Simulation summary

| compound | space group | method | cell volume (Z = 4) [Å³] | volume per atom [Å³] |
|---|---|---|---|---|
| AgBePt$_{2}$ | Fm-3m | SevenNet-0 (machine-learned potential) | 236.9 | 14.81 |